Calculated properties

Compound	Symmetry	Theory	Remark	Result	experiment
Be2TeS	I-42d	r2SCAN	-	C_V at 50 K 13.6 J/(mol K); C_V at 100 K 33.2 J/(mol K); C_V at 200 K 62.4 J/(mol K); C_V at 298 K 78.4 J/(mol K); C_V at 600 K 93.6 J/(mol K); C_V at 1000 K 97.6 J/(mol K)	-
Ni2Se	Cmcm	r2SCAN+rVV10, harmonic	-	band-edge frequency ratio f_upper/f_lower of the first phononic bandgap calculated with r2SCAN (1 if no gap exists) 1; zero-point energy (r2SCAN) 35.2 meV per atom; phonon entropy at 298 K calculated with r2SCAN 91.2 J/(mol K)	-
MgCl2·H2O	Pnma	r2SCAN+rVV10	-	S_vib at 50 K 10.8 J/(mol K); S_vib at 100 K 38.4 J/(mol K); S_vib at 200 K 90.6 J/(mol K); S_vib at 298 K 130.8 J/(mol K); S_vib at 600 K 211.8 J/(mol K); S_vib at 1000 K 276.6 J/(mol K)	standard entropy 137 J/(mol K) for MgCl2(H2O) (298 K)
YTaO4	P21/c	r2SCAN	-	C_V at 50 K 17.4 J/(mol K); C_V at 100 K 48.0 J/(mol K); C_V at 200 K 91.2 J/(mol K); C_V at 298 K 114.6 J/(mol K); C_V at 600 K 138.6 J/(mol K); C_V at 1000 K 145.2 J/(mol K)	-
Rb2In3	I4/mmm	r2SCAN	-	C_V at 50 K 86.5 J/(mol K); C_V at 100 K 111.0 J/(mol K); C_V at 200 K 121.0 J/(mol K); C_V at 298 K 123.0 J/(mol K); C_V at 600 K 124.5 J/(mol K); C_V at 1000 K 124.5 J/(mol K)	-
CaCuP	P63/mmc	PBEsol	-	wavenumber of the lowest-lying optical phonon at the Brillouin zone centre (negative if imaginary) 103.9 cm⁻¹; isotropically averaged linear thermal expansion coefficient (TEC) at 300 K 12.76 10⁻⁶/K; average Grüneisen parameter at 300 K 1.371; constant-pressure heat capacity (Cp) at 300 K 70.17 J/(mol K); 298.15 K entropy 88.14 J/(mol K)	-
V6IrGe	Pm-3	r2SCAN	-	energy above the ground-state hull 22 meV per atom; cohesive energy 5.33 eV/atom; density of states at the Fermi level 0.99 per eV per atom; unrenormalised electronic heat capacity coefficient 18.64 mJ/(mol K²); density 8.85 g cm⁻³; formation energy per atom including spin-orbit coupling -0.458 eV/atom	-
MnTa2S6	C2/m	PBEsol+DMFT	-	Sommerfeld parameter γ 24.201 mJ/(mol K²)	-
Zr3InC2 MAX phase	-	r2SCAN	-	energy above the ground-state hull 0.0 meV per atom; cohesive energy 6.70 eV/atom; density of states at the Fermi level 0.25 per eV per atom; unrenormalised electronic heat capacity coefficient 3.54 mJ/(mol K²); density 6.86 g cm⁻³	-
Sc3Co2Cd	P4/mmm	r2SCAN	-	energy above the ground-state hull 0.0 meV per atom; cohesive energy 4.11 eV/atom; density of states at the Fermi level 0.45 per eV per atom; unrenormalised electronic heat capacity coefficient 6.36 mJ/(mol K²); density 5.70 g cm⁻³	-
La3NiZn	C2/m	r2SCAN	-	energy above the ground-state hull 24 meV per atom; cohesive energy 3.82 eV/atom; density of states at the Fermi level 0.78 per eV per atom; unrenormalised electronic heat capacity coefficient 9.20 mJ/(mol K²); density 6.90 g cm⁻³	-
Ce2PdCuSb4	P-4m2	r2SCAN+rVV10	-	energy above the ground-state hull 0.0 meV per atom; cohesive energy 4.41 eV/atom; density of states at the Fermi level 0.68 per eV per atom; unrenormalised electronic heat capacity coefficient 12.72 mJ/(mol K²); density 8.11 g cm⁻³; formation energy per atom including spin-orbit coupling -0.856 eV/atom	-
rock-salt titanium carbide (TiC)	-	PBEsol+DMFT	-	Sommerfeld parameter γ 0.678 mJ/(mol K²)	Sommerfeld coefficient 0.51 mJ/(mol K²) (B1 (NaCl type))
Si0.93Mg0.07O0.965N0.643 glass	-	r2SCAN+rVV10	a learned potential made the glass	vibrational entropy (300 K) 1.47 k_B per atom; zero-point energy (ZPE) 106 meV per atom	-
spinel Cu2GeO4	-	r2SCAN, quasi-harmonic to first order, at constant pressure, with the electrons' part, if any	-	constant-pressure heat capacity C_p at 300 K computed with the r2SCAN functional 132.3 J/(mol K)	-
BiTi2O6	P-31m	PET-MAD, harmonic, on a structure that the potential relaxed and DFT didn't	-	MLIP ratio of the top to the bottom of the first phonon gap (1 if gapless) 1; E_ZP (ML potential) 66.6 meV per atom; MLIP vibrational entropy S_vib at 298 K 172.8 J/(mol K)	-
AlPS2Se2	P1	PET-OMAD-S (machine-learned potential)	-	wavenumber of the lowest-lying optical phonon at the Brillouin zone centre (negative if imaginary) 68.48 cm⁻¹; isotropically averaged linear thermal expansion coefficient (TEC) at 300 K 16.48 10⁻⁶/K; average Grüneisen parameter at 300 K 0.695; constant-pressure heat capacity (Cp) at 300 K 131.70 J/(mol K); 298.15 K entropy 180.54 J/(mol K)	-
BaRu2GeP	I4mm	PBEsol+DMFT	-	Sommerfeld parameter γ 5.490 mJ/(mol K²)	-
scandium oxyfluoride (ScOF)	P21/c	r2SCAN	-	C_V at 50 K 6.6 J/(mol K); C_V at 100 K 23.4 J/(mol K); C_V at 200 K 47.7 J/(mol K); C_V at 298 K 59.1 J/(mol K); C_V at 600 K 70.2 J/(mol K); C_V at 1000 K 73.2 J/(mol K)	-
Sc4MgRhIr2	R-3m	r2SCAN	-	energy above the ground-state hull 0.0 meV per atom; cohesive energy 5.58 eV/atom; density of states at the Fermi level 0.31 per eV per atom; unrenormalised electronic heat capacity coefficient 5.84 mJ/(mol K²); density 8.22 g cm⁻³; formation energy per atom including spin-orbit coupling -0.887 eV/atom	-
Zr5Sb4	P63/mcm	r2SCAN	-	C_V at 50 K 79.2 J/(mol K); C_V at 100 K 161.1 J/(mol K); C_V at 200 K 205.2 J/(mol K); C_V at 298 K 215.1 J/(mol K); C_V at 600 K 222.3 J/(mol K); C_V at 1000 K 223.2 J/(mol K)	-
ScCoAlGa	Cmc21	PBEsol+DMFT	-	Sommerfeld parameter γ 8.044 mJ/(mol K²)	-
CaIrF6	R-3	r2SCAN	-	S_vib at 50 K 30.4 J/(mol K); S_vib at 100 K 75.2 J/(mol K); S_vib at 200 K 157.6 J/(mol K); S_vib at 298 K 220.8 J/(mol K); S_vib at 600 K 348.0 J/(mol K); S_vib at 1000 K 446.4 J/(mol K)	-
Y2PtAl6	P-3m1	r2SCAN	-	energy above the ground-state hull 105 meV per atom; cohesive energy 4.59 eV/atom; density of states at the Fermi level 0.42 per eV per atom; unrenormalised electronic heat capacity coefficient 8.91 mJ/(mol K²); density 5.22 g cm⁻³; formation energy per atom including spin-orbit coupling -0.648 eV/atom	-